First-principles data

r²SCAN predicts that Ag2MgSiSe3S [Pc] has a magnetic moment of 0.00 μB per formula unit.

r²SCAN gives Rb3CePu2O9 [Cm] a magnetic moment of 5.00 μB per formula unit.

r²SCAN predicts that Pd6Ag2P [Fm-3m] has a magnetic moment of 0.00 μB per formula unit.

r²SCAN predicts that B3C10N3 [Cm] has a magnetic moment of 0.00 μB per formula unit.

MS1 gives Fe2C [I4/mcm] (remark: another spin order may be lower) a magnetic moment of 4.03 μB per formula unit.

r²SCAN predicts that Rb2WO4 [Cmcm] has a magnetic moment of 0.00 μB per formula unit.

r²SCAN gives LaAl2 [I41/amd] a magnetic moment of 0.00 μB per formula unit.

optB86b-vdW predicts that TaI2Br2 [Immm] has a magnetic moment of 0.00 μB per formula unit.